Q: What does DFT-r2SCAN give for KAuIn3 (I4mm)?
A: The optical dielectric constant (real part, 633 nm) is -9.2 and the imaginary permittivity ε″ at 633 nm is 14.